First-principles data

1. SiO<sub>2</sub> (space group I-4): non-SCC DFTB (tight binding) (remark: doubtful) unit cell volume 357.2 Å³, number of formula units Z 8
2. LaIr<sub>4</sub>Ge<sub>2</sub> (space group P4<sub>2</sub>/mnm): r2SCAN unit cell volume 238.7 Å³, number of atoms in the cell 14, volume per atom 17.05 Å³
3. Ir<sub>2</sub>CuPtAl<sub>4</sub> (space group C222): PET-OMAD-S (machine-learned potential) unit cell volume (Z = 2) 218.6 Å³
4. V<sub>4</sub>MoGe<sub>3</sub> (space group I4/mcm): PET-MAD-S 1.6 (machine-learned potential) unit cell volume 449.5 Å³, number of atoms in the cell 32, volume per atom 14.05 Å³
5. DyPd2Sn (space group Fm-3m): SevenNet-l3i5 (machine-learned potential) unit cell volume (Z = 4) 314.3 Å³, volume per atom 19.64 Å³
6. Rb<sub>2</sub>BaCrI<sub>6</sub> (space group P-1): r²SCAN+rVV10 unit cell volume 830.8 Å³, number of formula units Z 2
7. TiMoH4 (space group R-3m): r2SCAN unit cell volume (hexagonal axes, 18 atoms) 127.4 Å³, volume per atom 7.080 Å³
8. Ba<sub>2</sub>SbAs (space group Cmcm): r²SCAN+rVV10 unit cell volume 579.4 Å³, number of atoms in the cell 16, volume per atom 36.21 Å³
9. YScPd<sub>2</sub>Al<sub>4</sub> (space group Amm2): r2SCAN unit cell volume 289.6 Å³, number of atoms in the cell 16
10. TlI-type AgCl (space group Cmcm): PBEsol unit cell volume (Z = 4) 154.2 Å³
11. RuPt (space group Pmmn): r²SCAN+SOC unit cell volume (4 atoms) 57.47 Å³
12. LaPtH<sub>3</sub> (space group P-6m2): r2SCAN unit cell volume (Z = 1) 68.85 Å³
13. Cs<sub>4</sub>Np<sub>3</sub>Si<sub>4</sub>O<sub>17</sub> (space group C2/m): r²SCAN+U unit cell volume (56 atoms) 993.4 Å³
14. LaSi (space group Cmcm): PBEsol unit cell volume 394.3 Å³, number of formula units Z 8
15. TaNbSb<sub>2</sub>O<sub>10</sub> (space group Pm): MACE-MPA-0+D3(BJ) (machine-learned potential) unit cell volume 197.7 Å³, number of formula units Z 1, volume per atom 14.12 Å³
16. ZrSnS<sub>3</sub> (space group Pnma): r²SCAN+rVV10 unit cell volume (20 atoms) 479.6 Å³, volume per atom 23.98 Å³